First-principles data

Formula	Symmetry	Functional	Capacity on filling it with Li [mAh/g]
α-MnMoO4-type CrVO4	-	r2SCAN+U	154
rhombohedral SrNi4O8	No. 166	r2SCAN+U	115